Simulation summary

1. Rb<sub>3</sub>K<sub>2</sub>IO<sub>6</sub> (#12): r2SCAN meta-GGA compression modulus 40 GPa
2. MgZn3O2S2 (C2): GGA-PBEsol compression modulus 99 GPa
3. Hf2ZnAl (P4/mmm): GGA-PBEsol compression modulus 118 GPa
4. MgAlCrS4 (Imma): r2SCAN meta-GGA compression modulus 88 GPa
5. IrRhZnGa (#216): PET-MAD-S 1.6 (machine-learned potential) compression modulus 197 GPa
6. MgBe<sub>2</sub>P<sub>2</sub> (#164): r2SCAN meta-GGA compression modulus 94 GPa
7. IrPdSi (#216): GGA-PBEsol compression modulus 232 GPa
8. Ga<sub>4</sub>Sn<sub>3</sub>O<sub>12</sub> (#2): r2SCAN+rVV10 compression modulus 203 GPa